Computed values

V3SiC (Pnma) by DFT-r2SCAN -> unit cell volume (20 atoms) 227.7 Å³
Ba3Al8 (Immm) by DFT-PBE -> volume of the unit cell 605.9 Å³, number of formula units Z 2, volume per atom 27.54 Å³